First-principles data

Calculations on V-phase Ni$_{4}$Nb$_{4}$Si$_{7}$ with r2SCAN yield a unit cell volume of 784.2 Å³, a number of atoms in the cell of 60 and a volume per atom of 13.07 Å³. Calculations on monoclinic TaLaO$_{4}$ with HSE06 yield a unit cell volume (24 atoms) of 327.1 Å³ and a volume per atom of 13.63 Å³. Calculations on CuGe$_{6}$H$_{4}$Pr$_{2}$ (space group C2/m, #12) with r2SCAN yield a unit cell volume of 886.1 Å³ and a number of formula units Z of 4. With r2SCAN, we obtain for Zn$_{2}$IrSr$_{2}$ (space group C2/m) a unit cell volume (20 atoms) of 524.0 Å³. With HSE06, we obtain for Sn$_{2}$Si$_{3}$ (space group R3m) a unit cell volume (hexagonal axes, 30 atoms) of 769.2 Å³. With r2SCAN, we obtain for RuMo$_{3}$ (space group Pm$\bar{3}$n) a unit cell volume (8 atoms) of 121.8 Å³. Calculations on CuGeP$_{2}$ (space group Cm) with r2SCAN yield a unit cell volume (8 atoms) of 148.4 Å³. Calculations on Cs2UO4 (space group I4/mmm) with r2SCAN+D3(BJ) yield a unit cell volume (14 atoms) of 285.8 Å³. With r2SCAN0, we obtain for AuYGe (space group P6$_{3}$mc) a unit cell volume (Z = 2) of 123.8 Å³. Calculations on K2NaAuO (space group P4/mmm) with SOGGA11 yield a unit cell volume (Z = 1) of 164.8 Å³. Calculations on Al$_{3}$AgY$_{3}$Si$_{2}$ (space group P$\bar{6}$2m) with LDA yield a unit cell volume (Z = 1) of 170.5 Å³. Calculations on Hf$_{2}$GeO$_{6}$ (space group P$\bar{1}$) with r2SCAN yield a unit cell volume (18 atoms) of 197.3 Å³. With PET-MAD-S 1.6 (machine-learned potential), we obtain for SnAuPd$_{2}$ (space group Fm$\bar{3}$m) a unit cell volume (16 atoms) of 272.8 Å³ and a volume per atom of 17.05 Å³. With r2SCAN+rVV10, we obtain for AgCuCdSnTe4 (space group I-4) a unit cell volume of 502.9 Å³, a number of formula units Z of 2 and a volume per atom of 31.43 Å³. Calculations on PdCs$_{2}$C$_{2}$ (space group P$\bar{3}$m1) with r2SCAN yield a unit cell volume (5 atoms) of 147.4 Å³ and a volume per atom of 29.48 Å³. With PBE, we obtain for MgSnN2 (space group P3m1) a unit cell volume of 57.77 Å³ and a number of atoms in the cell of 4. With SevenNet-l3i5+D3(BJ) (machine-learned potential), we obtain for GaIn$_{3}$Sb$_{4}$ (space group Fmm2) a unit cell volume of 1066 Å³, a number of atoms in the cell of 32 and a volume per atom of 33.30 Å³. Calculations on Ir$_{2}$NbTa (space group P4/mmm) with optB88-vdW yield a unit cell volume (4 atoms) of 64.45 Å³. With HSE06, we obtain for Ga2SbP (space group I-42d) a unit cell volume of 387.7 Å³ and a number of formula units Z of 4. Calculations on ZrCaC$_{4}$ (space group P$\bar{1}$) with PBEsol yield a unit cell volume of 75.96 Å³, a number of formula units Z of 1 and a volume per atom of 12.66 Å³. With PET-OMAD-S (machine-learned potential), we obtain for Pd$_{6}$Sc$_{2}$ZrMg$_{3}$ (space group Immm) a unit cell volume (24 atoms) of 399.9 Å³. With PBE, we obtain for TaP (space group P$\bar{6}$m2) a unit cell volume of 31.93 Å³ and a number of atoms in the cell of 2. With MACE-MPA-0 (machine-learned potential), we obtain for LiCaLuF6 (space group P3) a unit cell volume of 103.7 Å³, a number of atoms in the cell of 9 and a volume per atom of 11.53 Å³. With HSE06+D3, we obtain for PbKF$_{3}$ (space group R3c) a unit cell volume (hexagonal axes) of 569.7 Å³ and a number of formula units Z of 6.